Calculated properties

tetragonal ordered Mg0.25Zn0.75Se (space group I-42m) by r2SCAN+rVV10 -> net moment 0.0 μB per atom
tetragonal TiCo2Ni (space group P4/mmm) by r2SCAN-L -> net moment 0.4 μB per atom
Fe5Co2 (space group C2/m) by TM -> net moment 2.3 μB per atom
triclinic TiAlBr5Cl (space group P1) by r2SCAN meta-GGA -> net moment 0.1 μB per atom